AuTe2I (Pmma) was studied in r²SCAN+rVV10, where its hull distance equals 0.0 meV atom⁻¹, its atomisation energy per atom equals 2.69 eV per atom, its N(E<sub>F</sub>) equals 0.08 per eV per atom, its γ<sub>band</sub> equals 0.76 mJ/(mol K²), its density ρ equals 7.76 g/cm^3 and its formation energy per atom including spin-orbit coupling equals -0.114 eV per atom.
Experiment gives SnPd3 (Pm-3m) a linear thermal expansion coefficient of 12.8 10⁻⁶/K (293 K). Within PET-OMAD-S (machine-learned potential), L12 SnPd<sub>3</sub> is found to have a coefficient of linear expansion at 300 K averaged over the three principal axes of 12.89 10⁻⁶/K, an average Grüneisen parameter at 300 K of 2.473, a molar heat capacity at constant pressure and 300 K of 99.00 J/(mol K) and a S_298.15 of 152.32 J/(mol K).
Within r2SCAN meta-GGA, amorphous Zr80Cu20 (remark: a learned potential made the glass) is found to have a phonon contribution to the entropy at 300 K of 4.73 k_B per atom and a ZPVE of 24.6 meV atom⁻¹.
Within r2SCAN meta-GGA, CuNi<sub>4</sub>Mg (F-43m, no. 216) is found to have a hull distance of 87 meV atom⁻¹, an atomisation energy per atom of 4.03 eV per atom, a N(E<sub>F</sub>) of 0.65 per eV per atom, a γ<sub>band</sub> of 9.12 mJ/(mol K²) and a density ρ of 7.43 g/cm^3.
YSiH (Cmcm, no. 63) was studied in r²SCAN, harmonic, at constant volume, where its harmonic heat capacity C<sub>V</sub> at 298 K (r2SCAN) equals 51.0 J/(mol K).
Ni<sub>4</sub>Co (I4/m, no. 87) was studied in PBEsol+DMFT, where its electronic specific heat coefficient C<sub>el</sub>/T equals 127.70 mJ/(mol K²).
Within r2SCAN meta-GGA, Pd<sub>3</sub>Ge (Cmcm, no. 63) is found to have a hull distance of 33 meV atom⁻¹, an atomisation energy per atom of 4.45 eV per atom, a N(E<sub>F</sub>) of 0.46 per eV per atom, a γ<sub>band</sub> of 4.28 mJ/(mol K²) and a density ρ of 10.87 g/cm^3.
Within r2SCAN meta-GGA, Ru<sub>5</sub>Ti<sub>3</sub>P<sub>4</sub> (Pm, no. 6) is found to have a hull distance of 0.0 meV atom⁻¹, an atomisation energy per atom of 5.90 eV per atom, a N(E<sub>F</sub>) of 0.52 per eV per atom, a γ<sub>band</sub> of 14.6 mJ/(mol K²) and a density ρ of 7.93 g/cm^3.
Within PBEsol+DMFT, Heusler SnCo<sub>2</sub>V is found to have an electronic specific heat coefficient C<sub>el</sub>/T of 49.60 mJ/(mol K²).
In experiments on Tm2O3 (Ia-3), the standard entropy is 139.75 J/(mol K) (298 K). Within r2SCAN meta-GGA, C-type Tm<sub>2</sub>O<sub>3</sub> is found to have a S<sub>vib</sub> at 50 K of 8.0 J/(mol K), a S<sub>vib</sub> at 100 K of 28.5 J/(mol K), a S<sub>vib</sub> at 200 K of 72.0 J/(mol K), a S<sub>vib</sub> at 298 K of 108.5 J/(mol K), a S<sub>vib</sub> at 600 K of 185.5 J/(mol K) and a S<sub>vib</sub> at 1000 K of 247.0 J/(mol K).
Mo<sub>5</sub>Sc (C2/m, no. 12) was studied in PBEsol+DMFT, where its electronic specific heat coefficient C<sub>el</sub>/T equals 10.302 mJ/(mol K²).
Within r2SCAN meta-GGA, La2YMg3Ir2Pt (Amm2) is found to have a hull distance of 0.0 meV atom⁻¹, an atomisation energy per atom of 4.89 eV per atom, a N(E<sub>F</sub>) of 0.51 per eV per atom, a γ<sub>band</sub> of 10.80 mJ/(mol K²), a density ρ of 8.54 g/cm^3 and a formation energy per atom including spin-orbit coupling of -0.756 eV per atom.